r2SCAN+rVV10 gives orthorhombic germanium monosulfide (Pnma, no. 62) a unit-cell volume (Z = 4) of 168.6 Å³.
PBEsol gives rubidium fluorosilicate (Rb2SiF6) (Fm-3m, no. 225) a volume of the unit cell (36 atoms) of 592.5 Å³.
PBEsol gives Hf1 O6 Pb2 Sn1 (Imm2, no. 44) a conventional cell volume of 299.3 Å³ and a number of atoms in the cell of 20.
PBE gives C2 Mg1 Tl2 (P-3m1, no. 164) a volume of the conventional unit cell of 88.18 Å³ and a number of formula units Z of 1.
HSE06 gives Ba1 Ca1 O8 Y4 (F-43m, no. 216) a unit-cell volume of 932.2 Å³ and a number of formula units Z of 4.
r2SCAN gives Sr2GaN (Cmcm) a conventional cell volume (Z = 4) of 391.5 Å³ and a volume per atom of 24.47 Å³.
r2SCAN predicts that Ba2CuF6 (C2/m) has a cell volume V of 260.3 Å³ and a number of atoms in the cell of 18.
LDA predicts that Cs2 I3 Tl1 (Immm, no. 71) has a cell volume (12 atoms) of 566.5 Å³.
r2SCAN gives ZrIr (Pm-3m) a cell volume V of 35.68 Å³ and a number of formula units Z of 1.
r2SCAN gives Ag1 Ca2 Li1 (Fm-3m, no. 225) a cell volume (Z = 4) of 434.7 Å³.
r2SCAN predicts that Al1 Dy1 Pt1 (Pnma, no. 62) has a volume of the conventional unit cell of 233.5 Å³ and a number of formula units Z of 4.
r2SCAN+rVV10 gives PdCu2Be6 (I4/mmm) a cell volume of 169.4 Å³, a number of formula units Z of 2 and a volume per atom of 9.410 Å³.
HSE06 predicts that As1 Fe1 Se1 (P2_1/c, no. 14) has a cell volume of 186.7 Å³ and a number of atoms in the cell of 12.
r2SCAN predicts that CaB2C2 (I4/mcm) has a unit-cell volume of 211.2 Å³, a number of formula units Z of 4 and a volume per atom of 10.56 Å³.
PET-OMat-S (machine-learned potential) gives Mg4Nb2PdAu5 (I4/mmm) a unit cell volume of 419.8 Å³ and a number of formula units Z of 2.
HSE06 gives MoO3 (P-421m) a unit-cell volume of 225.0 Å³ and a number of atoms in the cell of 16.